We ran DFT-r2SCAN on ZnPt2In (space group #63) and found that its E_form is -0.5 eV atom⁻¹. We ran DFT-PBEsol on MgBeCu2F8 (space group #2) (remark: doubtful) and found that its hole eff. mass (directional harmonic avg.) is 5.586 m₀. When Y4Pt3Cu (space group #25) is calculated with DFT-r2SCAN, the λ_dip (reflectance) is 570 nm and the R at the reflectance dip is 41 %. We ran DFT-r2SCAN on Ag2InAlO4 (space group P-3m1) (at 600 K) and found that its intragranular κ_lat along the a axis (grain size 100 nm) is 5.5 W/(m·K), its intragranular κ_lat along the b axis (grain size 100 nm) is 5.5 W/(m·K) and its κ_L along c in a single 100 nm grain is 5.0 W/(m·K). When Ni5GeO4(BO3)2 (space group #62) is calculated with r2SCAN+U, the magnetic moment is 0.0 μB/atom. When Mg8RhTi31N40 (space group #83) is calculated with DFT-r2SCAN, the incompressibility is 270 GPa. When electrons in AgZnGaS3 (space group Cm) is calculated with r2SCAN+SOC, the maximum PF/τ at 900 K with a Seebeck coefficient of at least 100 μV/K in magnitude is 8.8 ×10¹⁰ W/(m K² s). When selenium at the bromine position in Li2MgBr4 (space group #65) (on the 4j site with fractional coordinates 0, 0.26, 0.5) is calculated with r2SCAN with HSE06 band edges, the zero-phonon line for electron capture in charge state 0 is 3.83 eV, the relaxation energy for electron capture in charge state 0 is 1.21 eV, the mean phonon energy of the q → q − 1 electron-capture transition with q = 0 is 30 meV, the lower limit on the Huang–Rhys factor for electron capture by a center of charge 0 is 40.7, the classical barrier for nonradiative electron capture in the 0 charge state is 1.43 eV and the vertical emission energy for radiative electron capture by the 0 state is 2.62 eV.